DFT results

a-La₂O₃, Y(La) center, site average, E_F = 0 at the VBM, chemical potentials from bulk hcp Y and dhcp La by r²SCAN (remark: the same calculation in HSE06 failed its lab check; a learned potential made the glass) → defect formation energy (q = +1) -0.35 eV, defect formation energy (q = 0) -0.32 eV, defect formation energy (q = -1) 3.13 eV
S₂Se₂SiSr₂ (P2₁/m), evaluated at temperature T = 300 K by r2SCAN+rVV10 → 50% thermal conductivity accumulation frequency at 100 nm grain size 42 cm^-1, 90% thermal conductivity accumulation frequency at 100 nm grain size 181 cm^-1
C₈H₁₁N₃O₄ (P2₁) by r2SCAN+rVV10 → energy above the hull (EAH) 138 meV/atom, atomization energy per atom 4.80 eV atom⁻¹, crystallographic density D_x 1.61 g/cm^3
CoReAs2 (P63/mmc) by PBEsol (remark: without LO-TO splitting) → maximum zone-center phonon frequency (no LO-TO splitting) 269 cm^-1
Pu2Ti2O5Te2 (I4/mmm) by r2SCAN+rVV10 → heat of formation -2.81 eV atom⁻¹
(0001)-oriented AlBeY surface (P-6m2) by PBEsol → surface energy 1.47 J/m²
a-Al–Si–Mg–O (22 at.% Al, 11.9 at.% Si, 4.6 at.% Mg and 61.5 at.% O) by r2SCAN+rVV10 (remark: a learned potential made the glass) → dens. 2.816 g/cm^3, E-modulus 112.213 GPa, average coordination number of the cations 4.345, average bond length 1.781 Å, energy of formation -3.094 eV atom⁻¹
S₅SeTa₂W (Cm) by r2SCAN+rVV10 → elastic stiffness C46 3.4 GPa